DFT results

crystal  symmetry  theory  valence-band ΔSO [eV]  valence-band spin splitting [meV]  valence-band spin-splitting coefficient α [eV Å]  spin splitting of the conduction band [meV]
CuZn₂GaTe₄  #121  r2SCAN + spin-orbit coupling  0.62  1  0.07  0.00